[r2SCAN] double perovskite Ba₂MgMoO₆: calculated Kane energy of the transition across the least direct gap = 0.00 eV
[r2SCAN+rVV10] CsBrCl₄ (P1̄): calculated Kane energy of the transition across the least direct gap = 0.00 eV